DFT results

When tetragonal Ca2SbTaO6 in P4/mmm is calculated with PBE, the volume of the unit cell is 143.3 Å³ and the number of atoms in the cell is 10.

We ran rVV10 on triclinic Ti2Hf2Se3S5 in P1 and found that its volume of the unit cell is 268.6 Å³ and its number of formula units Z is 1.

When CdAu2Al in P4/mmm is calculated with PET-OMat-S (machine-learned potential), the volume of the unit cell (Z = 1) is 71.94 Å³.

When orthorhombic PdPtSi2 in Pmc21 is calculated with PET-OMat-S (machine-learned potential), the volume of the unit cell (Z = 2) is 121.6 Å³ and the volume per atom is 15.21 Å³.